La21Fe8C12Bi7 (Fm-3m)
functional: r2SCAN meta-GGA
remark: With all its spins parallel, the crystal lies 53 meV per spin above this order in r2SCAN, which is far less than in the model. So its spins don't follow the model, and none of these values can be relied on
mean atomic spin moment μ<sub>s</sub> of iron taken as a share of the overall spin: 1.80 Bohr magnetons

Ni<sub>3</sub>Cu<sub>7</sub> (010) surface (C2/m), 3.5 Å film
functional: HSE06 hybrid DFT
calculated energy gap: 0.0 eV

AgRhS2 (P3m1)
functional: r2SCAN shifted to the HSE06 gap
RI (long-wavelength limit): 3.55
high-frequency dielectric constant: 12.6
589 nm refractive index: 5.36
Δn(λ → ∞): 0.179
589 nm birefringence: 0.116
direct absorption onset at α = 1 μm⁻¹: 1.84 eV

Sr<sub>3</sub>Ga<sub>4</sub> (Immm)
functional: r2SCAN meta-GGA
colour parameter L*: 74
a* value: 3
b* coordinate in CIELAB colour space: 4
C* value in CIELAB color space: 5

Y<sub>4</sub>COS<sub>2</sub> (P2/m)
functional: r2SCAN meta-GGA
VLT (10 nm film): 71 %
hyperbolic bandwidth: 0.00 eV
average interband ε₂ between 800 and 2500 nm: 12

Zr<sub>2</sub>WC<sub>2</sub> (P4/mbm)
functional: HSE12s
volume per atom: 13 Å³ per atom

BaPt2S4 (P21/m), at 300 K
functional: r2SCAN meta-GGA
median v<sub>g</sub> (heat carriers, lowest-κ direction): 1.3 km s⁻¹
median relaxation time of heat-carrying phonons along the lowest-κ direction: 28 ps

AgGaTeS (I212121)
functional: HSE06 hybrid DFT
crystallographic density D<sub>x</sub>: 5.375 g/cc
average nearest-neighbor distance: 2.473 angstrom
lattice parameter along the a axis: 5.919 angstrom
lattice parameter b: 6.291 angstrom
cell parameter along the c axis: 11.19 angstrom
average nearest-neighbor distance around S (CN = 4): 2.484 angstrom

Mg<sub>2</sub>MoO<sub>4</sub> (P4<sub>1</sub>22)
functional: r2SCAN+U and HSE06
strongest IR peak position: 434 cm⁻¹
highest infrared intensity among the vibrational modes: 994 km/mol
total IR intensity: 5261 km/mol
ω<sub>LO</sub>,max: 754 cm⁻¹

YTiN (Pmmn)
functional: r2SCAN meta-GGA
crystallographic density D<sub>x</sub>: 4.88 g/cc
energy above the convex hull of competing phases: 69 meV/atom
E<sub>coh</sub> per atom: 5.84 eV atom⁻¹
density of states at the Fermi level: 0.51 per eV per atom

CaYRhPd (P4mm)
functional: r2SCAN meta-GGA
real part of the relative permittivity at 633 nm: -8.8
imaginary part of the dielectric function at 633 nm: 10

Li6Eu2P5 (I4/mmm)
functional: r2SCAN meta-GGA
real part of the relative permittivity at 633 nm: 8.0
imaginary part of the dielectric function at 633 nm: 3.4

half-Heusler ZrNiGe (F-43m)
functional: r2SCAN+SOC
remark: The undoped crystal's own electrons and holes change the coefficient by 10 μV/K or more up to 10¹⁸ per cm³ at 600 K and up to 10¹⁹ at 900 K, and the second set's often at heavier doping and lower temperature too. Those values, of which some even have their sign reversed, hang on the gap, and on giving electrons and holes the same relaxation time. HSE06 gives these bands a gap of 0.82 eV
Seebeck coefficient at zero doping and T = 600 K: -118 μV K⁻¹
Seebeck coefficient at zero doping and T = 900 K: -114 μV K⁻¹

CuFe2O4 (Imma), transition: Néel
functional: HSE06 fit to orders
T_N^MF (HSE06, energy mapping): 872 K
Curie–Weiss temperature Θ<sub>CW</sub> from a spin-model fit to HSE06 energies of magnetic orders: -865 K

TiTa<sub>4</sub>N<sub>5</sub> (10-10) surface (P6<sub>3</sub>/mmc)
functional: r2SCAN meta-GGA
WF: 4.7 eV

TaNb9 (P4/mmm), (101) surface, 9.6 Å film
functional: AM05
density of states within about 0.2 eV of the Fermi energy: 1.117 states/eV per atom

CsCoF<sub>3</sub> (11-20) surface (P6<sub>3</sub>/mmc), 12.5 Å film
functional: DFT (PBEsol)
net magnetic moment μ: 0.6 μB per atom

Ca<sub>2</sub>Ni<sub>3</sub>AgAs<sub>4</sub> (P-4m2)
functional: r2SCAN meta-GGA
shear modulus: 37.5 GPa
Young's modulus E: 99.9 GPa
negative ratio of transverse to axial strain: 0.33
crystallographic density D<sub>x</sub>: 6.37 g/cc
bulk modulus (K): 99.4 GPa
universal anisotropy index (5G_V/G<sub>R</sub> + K<sub>V</sub>/K<sub>R</sub> − 6): 0.09

Sr<sub>3</sub>EuCl<sub>8</sub> (I4/mmm)
functional: r2SCAN+rVV10
elastic modulus c<sub>11</sub>: 78.1 GPa
elastic modulus c<sub>12</sub>: 21.3 GPa
elastic modulus c<sub>13</sub>: 21.3 GPa
elastic modulus c<sub>33</sub>: 78.1 GPa
elastic modulus c<sub>44</sub>: 10.5 GPa
elastic modulus c<sub>66</sub>: 10.5 GPa

LiNi2IO6 (R3)
functional: SevenNet-0 (machine-learned potential)
lowest zone-center optical phonon frequency (negative if imaginary): 140.6 cm⁻¹

Sc4Ir3Pd (P4/mmm)
functional: r2SCAN meta-GGA
D(E<sub>F</sub>): 0.30 per eV per atom

Sc<sub>6</sub>Ge<sub>2</sub>SiTe<sub>3</sub> (C2/m)
functional: r2SCAN meta-GGA
number of 3p electrons per silicon atom in filled states: 3.4
occupied Si 3p band centre relative to E<sub>F</sub>: -1.64 eV
number of 5s electrons per tellurium atom in filled states: 1.7
occupied Te 5s band centre relative to E<sub>F</sub>: -11.85 eV
number of 5p electrons per tellurium atom in filled states: 4.7
occupied Te 5p band centre relative to E<sub>F</sub>: -3.46 eV

Ba<sub>4</sub>AgI<sub>2</sub>Br (P2/m)
functional: r2SCAN+rVV10
net magnetic moment μ: 0.0 μB per atom

NbW (Amm2)
functional: DFT (PBEsol)
volume per atom: 16 Å³ per atom